Calculated properties

## Ti₂PtPdGa₂ in No. 187
PET-OMAD-S (machine-learned potential) results
minimum optical phonon frequency ω_min at the Γ point (imaginary modes negative): 71.82 cm⁻¹

## NiCuAg₃ in No. 8
EAM (force field) results
minimum optical phonon frequency ω_min at the Γ point (imaginary modes negative): 101.4 cm⁻¹

## In₅Ga₂P₇ in No. 160
DFT-PBEsol results
minimum optical phonon frequency ω_min at the Γ point (imaginary modes negative): 31.99 cm⁻¹
lattice thermal conductivity (κxx + κyy + κzz)/3 at room temperature: 26.37 W/m-K
κ_lat ⊥ c at room temperature: 28.69 W/m-K
c-axis component of the lattice thermal conductivity tensor at room temperature: 21.73 W/m-K
direction-averaged lattice contribution to the thermal conductivity at room temperature with every element isotopically pure: 26.64 W/m-K

## Hf₂FeRh in No. 123
DFT-PBEsol results
minimum optical phonon frequency ω_min at the Γ point (imaginary modes negative): 81.25 cm⁻¹

## KTlSeS in No. 46, uniaxially strained by +2.25% along [010], zero transverse strain
DFT-r2SCAN results
minimum optical phonon frequency ω_min at the Γ point (imaginary modes negative): 40.98 cm⁻¹
orientationally averaged electronic relative permittivity εr,∞: 5.867
n_avg (long-wavelength limit, mean over directions): 2.422

## Y₃RhAl₃Ge₂ in No. 189
DFT-PBEsol results
minimum optical phonon frequency ω_min at the Γ point (imaginary modes negative): 133.4 cm⁻¹
basal-plane resistivity due to electron-phonon scattering at room temperature: 40.25 μΩ-cm
c-axis resistivity due to electron-phonon scattering at room temperature: 34.17 μΩ-cm
electron-phonon coupling constant λ: 0.245
electron MFP at room temperature: 9.299 nm

## Ni₂Ga₂Si in No. 164
DFT (LDA) results
minimum optical phonon frequency ω_min at the Γ point (imaginary modes negative): 143.9 cm⁻¹

## BaMg₂Si₂O₇ in No. 15, +2% [100] uniaxial strain
DFT-PBEsol results
minimum optical phonon frequency ω_min at the Γ point (imaginary modes negative): 56.36 cm⁻¹
orientationally averaged electronic relative permittivity εr,∞: 2.926
n_avg (long-wavelength limit, mean over directions): 1.710

## K₂LiAlH₆ in No. 225, +1.6% (001) biaxial strain, out-of-plane dimension fixed
DFT-PBEsol results
minimum optical phonon frequency ω_min at the Γ point (imaginary modes negative): 144.0 cm⁻¹
orientationally averaged electronic relative permittivity εr,∞: 3.640
n_avg (long-wavelength limit, mean over directions): 1.908
refractive index difference ne − no: -0.010

## Cs₂HgS₂ in No. 139
DFT-PBEsol results
minimum optical phonon frequency ω_min at the Γ point (imaginary modes negative): 19.86 cm⁻¹
lattice thermal conductivity (κxx + κyy + κzz)/3 at room temperature: 1.138 W/m-K
κ_lat ⊥ c at room temperature: 1.130 W/m-K
c-axis component of the lattice thermal conductivity tensor at room temperature: 1.156 W/m-K
direction-averaged lattice contribution to the thermal conductivity at room temperature with every element isotopically pure: 1.140 W/m-K

## MgTi3C in Pm-3m
PET-MAD-S 1.6 (machine-learned potential) results
minimum optical phonon frequency ω_min at the Γ point (imaginary modes negative): 221.1 cm⁻¹

## C₂₂H₁₉NOSe in No. 1, external pressure of 2 GPa
MACE-MPA-0+D3(BJ) (machine-learned potential) results
minimum optical phonon frequency ω_min at the Γ point (imaginary modes negative): 51.60 cm⁻¹